First-principles data

At the r2SCAN+rVV10 level, TlTaPS5 (C2/m) shows an energy above hull of 13 meV/atom, a cohesive energy of 4.40 eV/atom, a density of 4.93 g/cm³ and a formation energy with spin-orbit coupling of -0.679 eV/atom.
According to r2SCAN+rVV10, triclinic C17H15NO3 (P-1) has an energy above hull of 209 meV/atom, a cohesive energy of 5.14 eV/atom and a density of 1.42 g/cm³.
According to r2SCAN+rVV10, orthorhombic HgLuRbTe3 (Cmcm) has an energy above hull of 3 meV/atom, a cohesive energy of 3.37 eV/atom, a density of 6.85 g/cm³ and a formation energy with spin-orbit coupling of -1.097 eV/atom.
According to r2SCAN, orthorhombic Cl2CuNa (Pnma) has an energy above hull of 51 meV/atom, a cohesive energy of 3.19 eV/atom and a density of 2.87 g/cm³.
According to r2SCAN+rVV10, orthorhombic IO2RaSb (Cmcm) has an energy above hull of 0.0 meV/atom, a cohesive energy of 4.37 eV/atom, a density of 6.55 g/cm³ and a formation energy with spin-orbit coupling of -2.035 eV/atom.
According to r2SCAN+rVV10, rhombohedral Cl6In2SnSr (R3) has an energy above hull of 88 meV/atom, a cohesive energy of 3.44 eV/atom, a density of 3.69 g/cm³ and a formation energy with spin-orbit coupling of -1.575 eV/atom.
According to r2SCAN, monoclinic Ti2O(PO4)2·H2O (P21) has an energy above hull of 0.0 meV/atom, a cohesive energy of 5.61 eV/atom and a density of 3.09 g/cm³. Experimentally, it has a density of 3.13 g/cm³ (X-ray density).
At the r2SCAN level, orthorhombic Gd2N4U (Pbam) shows an energy above hull of 0.0 meV/atom, a cohesive energy of 6.43 eV/atom, a density of 9.91 g/cm³ and a formation energy with spin-orbit coupling of -1.792 eV/atom.
According to r2SCAN+U, orthorhombic BaFe4O8Sr (Cmc21) has an energy above hull of 13 meV/atom and a density of 4.61 g/cm³.
According to r2SCAN, trigonal Cu2GaO4Sc (P-3m1) has an energy above hull of 38 meV/atom, a cohesive energy of 5.27 eV/atom and a density of 5.37 g/cm³.
At the r2SCAN level, rhombohedral O24P6Sn5 (R-3) shows an energy above hull of 0.0 meV/atom, a cohesive energy of 5.17 eV/atom, a density of 4.12 g/cm³ and a formation energy with spin-orbit coupling of -2.170 eV/atom.
At the r2SCAN+rVV10 level, monoclinic Ca2Pb3SnTe6 (C2/m) shows an energy above hull of 19 meV/atom, a cohesive energy of 3.60 eV/atom, a density of 6.61 g/cm³ and a formation energy with spin-orbit coupling of -0.861 eV/atom.
According to r2SCAN, monoclinic O6SbScSr2 (C2/m) has an energy above hull of 0.0 meV/atom, a cohesive energy of 5.68 eV/atom, a density of 5.58 g/cm³ and a formation energy with spin-orbit coupling of -2.960 eV/atom. When O6SbScSr2 (tetragonal) is measured, the density is 5.49 g/cm³.
At the r2SCAN+rVV10 level, C10H10MnN8O6 (P-1) shows an energy above hull of 162 meV/atom, a cohesive energy of 5.01 eV/atom and a density of 1.92 g/cm³.
According to r2SCAN+U, monoclinic F2FeNaO6P2 (P21/c) has an energy above hull of 0.0 meV/atom and a density of 3.08 g/cm³.
According to r2SCAN+rVV10, triclinic C13H13BrF3NO5 (P-1) has an energy above hull of 253 meV/atom, a cohesive energy of 4.80 eV/atom and a density of 1.81 g/cm³.
At the r2SCAN+U level, monoclinic Cl4CuLi2 (C2/m) shows an energy above hull of 9 meV/atom and a density of 2.72 g/cm³.
According to r2SCAN+U+rVV10, trigonal Cl6KMnRh (P312) has an energy above hull of 31 meV/atom and a density of 2.89 g/cm³.
According to r2SCAN, LiLaW2O8 (P-1) has an energy above hull of 0.0 meV/atom, a cohesive energy of 6.43 eV/atom, a density of 6.64 g/cm³ and a formation energy with spin-orbit coupling of -2.736 eV/atom.
According to r2SCAN+U, Zn3Co2Al4O12 (C2/m) has an energy above hull of 0.0 meV/atom and a density of 5.16 g/cm³.
According to r2SCAN, monoclinic F10Na4Sn3 (C2/c) has an energy above hull of 0.0 meV/atom, a cohesive energy of 4.05 eV/atom, a density of 3.62 g/cm³ and a formation energy with spin-orbit coupling of -2.696 eV/atom. In the lab, it shows a density of 3.42 g/cm³ (single crystal, X-ray diffraction).
According to r2SCAN+U+rVV10, monoclinic Br5CaMnTl (C2/c) has an energy above hull of 64 meV/atom, a density of 4.30 g/cm³ and a formation energy with spin-orbit coupling of -1.498 eV/atom.
According to r2SCAN+rVV10, monoclinic Ce2Se6Tl3Y (C2/m) has an energy above hull of 3 meV/atom, a cohesive energy of 4.61 eV/atom and a density of 6.68 g/cm³.
According to r2SCAN+rVV10, tetragonal BaPaS4Tl (I4mm) has an energy above hull of 47 meV/atom, a cohesive energy of 5.08 eV/atom, a density of 5.44 g/cm³ and a formation energy with spin-orbit coupling of -1.675 eV/atom.